crystal	symmetry	method	result
Sc2FeRu2Al	No. 63	r²SCAN	modulus of rigidity 49 GPa; E 132 GPa
Ba3CaBi2O9	No. 164	r²SCAN	modulus of rigidity 67.4 GPa; E 168 GPa; transverse contraction ratio 0.25; theoretical density 7.09 g cm⁻³; bulk modulus (K) 111 GPa; AU 0.11
InSnF5	No. 71	r²SCAN	modulus of rigidity 19.6 GPa; E 53.6 GPa; transverse contraction ratio 0.37; theoretical density 4.35 g cm⁻³; bulk modulus (K) 63.1 GPa; AU 18
SrBi2	No. 11	r2SCAN+rVV10	modulus of rigidity 19.6 GPa; E 49.0 GPa; transverse contraction ratio 0.25; theoretical density 8.28 g cm⁻³; bulk modulus (K) 31.8 GPa; AU 0.43
Pr3NbO7	Cmcm	r²SCAN	modulus of rigidity 76 GPa; E 193 GPa
CeIr2Ge2	No. 129	r²SCAN	modulus of rigidity 61.5 GPa; E 163 GPa; transverse contraction ratio 0.33; theoretical density 12.2 g cm⁻³; bulk modulus (K) 159 GPa; AU 0.04
Sc5Rh4Cu	No. 123	r²SCAN	modulus of rigidity 60.3 GPa; E 158 GPa; transverse contraction ratio 0.31; theoretical density 6.98 g cm⁻³; bulk modulus (K) 136 GPa; AU 0.09
Li2Al2SeS3	No. 5	r²SCAN	modulus of rigidity 23 GPa; E 60 GPa